DFT results

formula  space group  method  total magnetic moment [μB/formula unit]
Mn3Be  Pm-3n  r²SCAN  0.00